With r²SCAN, we obtain for Sr2GdIrO6 in P21/c a principal component of the electric field gradient at the strontium site of -4.33 ×10²¹ V/m², a η of the EFG at Sr of 0.51, an abs(C_Q) for Sr of 31.9 MHz, a highest zero-field quadrupole resonance frequency of the Sr nuclei of 5.21 MHz, a principal component of the electric field gradient at the gadolinium site of 1.68 ×10²¹ V/m² and a η of the EFG at Gd of 0.89.
With r²SCAN+U+rVV10, we obtain for K2WBr4Cl2 in C2/m an average volume per atom of 29.1 Å³/atom.